Simulation summary

We ran HSE06+SOC on electrons in CaGa2P2 in P63/mmc and found that its thermoelectric power at 900 K and a carrier density of 1e+18 cm⁻³ is -403 uV/K, its thermoelectric power at 900 K and a carrier density of 1e+19 cm⁻³ is -484 uV/K, its thermoelectric power at 900 K and a carrier density of 1e+20 cm⁻³ is -294 uV/K and its thermoelectric power at 900 K and a carrier density of 1e+21 cm⁻³ is -120 uV/K. When SrMoO3 in P2_1/m, no. 11 is calculated with r2SCAN+U, the ρ_calc is 5.99 g cm⁻³. Measurements on SrMoO3 (cubic perovskite, Pm-3m) find a density of 6.127 g/cm³ (theoretical density). We ran r²SCAN on ordered CaPd2Ge0.5Si1.5 in P-4m2, no. 115 and found that its colour parameter L* is 86, its a* value is -2, its color parameter b* is 13 and its C* value in CIELAB color space is 13. When Tl3OsF8 in P6_3mc, no. 186 is calculated with r2SCAN shifted to the HSE06 gap, the n(0) is 1.95, the high-frequency dielectric constant is 3.80, the refractive index at a wavelength of 589 nm is 1.80, the Δn (long-wavelength limit) is 0.118, the Δn(589 nm) is 0.101 and the lowest photon energy with direct absorption coefficient α_dir ≥ 1 μm⁻¹ is 1.71 eV. When V6GaIr in F4132 (2 + 2 superlattice) is calculated with GGA-PBEsol, the electronic density of states near the Fermi level (within about 0.4 eV) is 1.040 states/eV per atom. We ran r²SCAN on BiRhTiO6 in P312, no. 149 and found that its reflectance trough wavelength is 720 nm and its minimum reflectance of the dip is 5 %. We ran r²SCAN on Zr2Pt2InSb in I-42d, no. 122 and found that its static dielectric constant is 20.5. We ran GGA-PBEsol on MnAl2 in P4/mmm, no. 123 and found that its E_f is -0.18 eV/atom. When C12H8AuN5O3 in C2, no. 5 is calculated with GGA-PBEsol (remark: doubtful: it includes the strain energy of another functional's geometry), the E_f is 0.02 eV/atom. We ran r²SCAN on Y8C3OS4 in R-3m, no. 166 (remark: metallic, and in good metals electrons carry most of the heat) and found that its Pugh's ductility index (B/G) is 1.41, its vl is 6.64 km/s, its transverse wave speed cT is 4.01 km/s, its mean sound velocity vm is 4.43 km/s, its Debye temp. is 498 K and its minimum lattice thermal conductivity is 1.2 W m⁻¹ K⁻¹. We ran PET-OMat-S (machine-learned potential) on Nb2NiPtGe2 in P2_1/c, no. 14 (periodic 2/2 multilayer) and found that its isotropic shear modulus μ (Hill approximation) is 77.63 GPa, its Young's modulus E in the Hill approximation is 205.3 GPa, its ν (Hill average) is 0.322, its polycrystalline P-wave velocity is 5.305 km/s, its transverse acoustic velocity vT in polycrystalline form is 2.718 km/s and its θD from the mean sound velocity is 364.3 K. We ran r²SCAN on Ir7Zn in Fm-3m, no. 225 and found that its D(EF) with spin-orbit interaction is 0.79 per eV per atom and its E_coh (SOC) is 5.83 eV/atom. We ran r²SCAN on ZrIr2Zn in P4/mmm, no. 123 (remark: without LO-TO splitting) and found that its ω_max(Γ) is 221 cm-1. When Na2AgSnCl6 in R3, no. 146 is calculated with r2SCAN+rVV10, the Drude plasma energy ħΩ_p is 1.61 eV, the root-mean-square Fermi velocity is 2.92 ×10⁵ m/s, the resistivity–mean free path product (ρλ) is 55.8 ×10⁻¹⁶ Ω m², the smallest principal plasma frequency is 1.42 eV, the largest principal value of ωp is 1.94 eV and the resistivity × MFP along the best axis is 39.9 ×10⁻¹⁶ Ω m². When Cs3LaCe2Te6 in C2/m, no. 12 is calculated with HSE06, the calculated band-gap energy is 2.22 eV. When HfS2Br2 in P-1, no. 2 is calculated with r2SCAN+rVV10, the hole eff. mass (21° from [1−11]) is 1.1 m0, the hole effective mass at 17° from the a axis is 2.1 m0 and the hole eff. mass (9° from [1−1−1]) is 13 m0.